ScZn2Al (Cmcm)
functional: r2SCAN
ε_2^inter(3 eV): 12
ε_2^inter(5 eV): 11

AgSe8Zr4 (R-3m)
functional: r2SCAN+rVV10
ε_2^inter(3 eV): 4.4
ε_2^inter(5 eV): 11

Ca2P (I4/mmm)
functional: r2SCAN+rVV10
ε_2^inter(0.5 eV): 2.6
ε_2^inter(0.75 eV): 2.7
ε_2^inter(1 eV): 2.7
ε_2^inter(1.25 eV): 2.9
ε_2^inter(1.5 eV): 4.0
ε_2^inter(2 eV): 4.4

Co2La2Te (P6_3/mmc)
functional: r2SCAN
ε_2^inter(3 eV): 14
ε_2^inter(5 eV): 7.7